Computed values

crystal	symmetry	method	result
CoMo4P	I422	r²SCAN	volume of the unit cell (Z = 2) 165.9 Å³
ZnBa2O2BrCl	Cm	MACE-MPA-0 (machine-learned potential)	volume of the unit cell 354.1 Å³; number of atoms in the cell 14
Ga3CoZr3	Cmcm	r²SCAN	volume of the unit cell 498.1 Å³; number of atoms in the cell 28; volume per atom 17.79 Å³
Ga4As3Bi	P-43m	r²SCAN	volume of the unit cell 199.0 Å³; number of atoms in the cell 8